Simulation summary

cubic Li2AuSn (#216) was studied in DFT-PBEsol, where its total magnetic moment equals 0.00 μB per formula unit.
Mg7Ta16AsO48 (Fmmm) was studied in DFT-HSE06, where its total magnetic moment equals 0.00 μB per formula unit.
Within DFT-r2SCAN, KBeB2N3 (R-3c) is found to have a total magnetic moment of 0.00 μB per formula unit.
tetragonal Mg2CoSi2O7 (#113) was studied in PBE+U, where its total magnetic moment equals 0.00 μB per formula unit.
Within DFT (LDA), CsTiBr3 (P63/mmc) (remark: doubtful; other calculations of this phase find no net moment) is found to have a total magnetic moment of 1.33 μB per formula unit.
orthorhombic Sb2Te3 (#62) was studied in r²SCAN+rVV10, where its total magnetic moment equals 0.00 μB per formula unit.
tetragonal Nb3Cu2 (#139) was studied in DFT-r2SCAN, where its total magnetic moment equals 0.00 μB per formula unit.
monoclinic Fr4Rb3F8 (#12) was studied in DFT-r2SCAN, where its total magnetic moment equals 1.00 μB per formula unit.
Within PBE+D3+U, cubic TmCd (#221) (remark: other calculations of this phase find no net moment) is found to have a total magnetic moment of 1.43 μB per formula unit.
monoclinic Tl2SnSeS2 (#12) was studied in DFT-r2SCAN, where its total magnetic moment equals 0.00 μB per formula unit.
Within DFT-r2SCAN, orthorhombic MgTiRuS4 (#74) is found to have a total magnetic moment of 0.04 μB per formula unit.
Within DFT-PBE, Fe3Si3P (Pnma) (remark: another spin order may be lower) is found to have a total magnetic moment of 1.72 μB per formula unit.
Within DFT-r2SCAN, hexagonal MnRhZn6 (#187) is found to have a total magnetic moment of 3.56 μB per formula unit.
Within DFT-PBEsol, Ru3Sn2 (R-3m) (remark: another spin order may be lower) is found to have a total magnetic moment of 0.93 μB per formula unit.
Within DFT-r2SCAN, BaAu4Al4 (I4/m) is found to have a total magnetic moment of 0.00 μB per formula unit.
Within PBE+D3, LuFe2O4 (R-3m) (remark: D3 may have made this false; in its own antiferromagnetic order) is found to have a total magnetic moment of 0.00 μB per formula unit.
Within DFT-r2SCAN, Fe6AlInC2 (Fm-3m) (remark: another spin order may be lower) is found to have a total magnetic moment of 12.31 μB per formula unit.
Within DFT (LDA), monoclinic Ca2RuIrO6 (#12) is found to have a total magnetic moment of 0.36 μB per formula unit.
Within DFT-PBEsol, cubic Nb5Fe3 (#229) is found to have a total magnetic moment of 1.62 μB per formula unit.
Within SCAN+rVV10, cubic BaCrF6 (#225) (remark: another spin order may be lower) is found to have a total magnetic moment of 2.0 μB per formula unit.
Within DFT-r2SCAN, tetragonal Sr3CuO2F4 (#123) is found to have a total magnetic moment of 0.00 μB per formula unit.
MnFe2NiB2 (Fmm2) was studied in DFT-PBEsol, where its total magnetic moment equals 5.48 μB per formula unit.
orthorhombic CsPd2Rh2O8 (#63) was studied in DFT-r2SCAN (remark: the magnetic order is undecided), where its total magnetic moment equals 1.00 μB per formula unit.
Within r²SCAN+rVV10, monoclinic CsAuAsSe3 (#12) is found to have a total magnetic moment of 0.00 μB per formula unit.
Within r²SCAN+U, trigonal MnPtTeO6 (#163) is found to have a total magnetic moment of 0.00 μB per formula unit.
Within DFT-PBEsol, orthorhombic Pr3Co3Ga (#63) (remark: 4f moments left out) is found to have a total magnetic moment of 0.00 μB per formula unit.
Within DFT-r2SCAN, hexagonal Ti3Ru3AlGe2 (#189) is found to have a total magnetic moment of 0.00 μB per formula unit.
Within DFT-r2SCAN, Cu7O3 (C2/c) (remark: the magnetic order is undecided) is found to have a total magnetic moment of 0.12 μB per formula unit.
CePa2Pu3P6 (C2/m) was studied in DFT-r2SCAN, where its total magnetic moment equals 15.47 μB per formula unit.
monoclinic Fe2GeO5 (#9) was studied in r²SCAN+U, where its total magnetic moment equals 0.00 μB per formula unit.
Within DFT-r2SCAN, trigonal K3LiBe2F8 (#164) is found to have a total magnetic moment of 0.00 μB per formula unit.
YbOs4Sb12 (Im-3) was studied in DFT-r2SCAN, where its total magnetic moment equals 0.00 μB per formula unit.